SevenNet-l3i5 (machine-learned potential) run on cubic AlLiRb2H6 (Fm-3m) finished: volume of the conventional unit cell = 534.0 Å³, number of formula units Z = 4
r²SCAN+U run on cubic Os2Al2Cu3SrO12 (Pn-3) finished: cell volume = 396.0 Å³, number of formula units Z = 2
rev-vdW-DF2 run on cubic Li3RbI4 (Pm-3m) finished: unit-cell volume (8 atoms) = 281.8 Å³
SevenNet-0 (machine-learned potential) run on CoNiPd2Si8 (Pmmm) finished: conventional cell volume = 177.0 Å³, number of atoms in the cell = 12, volume per atom = 14.75 Å³
optB88-vdW run on Nb2AuC (R-3m) finished: cell volume V (hexagonal axes) = 181.9 Å³, number of formula units Z = 3, volume per atom = 15.15 Å³
PBEsol run on tetragonal Ru2CrV (P4/mmm) finished: unit-cell volume = 51.96 Å³, number of formula units Z = 1
PET-OMat-S (machine-learned potential) run on thortveitite-type YDS finished: cell volume V = 293.1 Å³, number of formula units Z = 2
SevenNet-l3i5 (machine-learned potential) run on trigonal TiHf5N6 (P-3m1) finished: cell volume V = 136.6 Å³, number of formula units Z = 1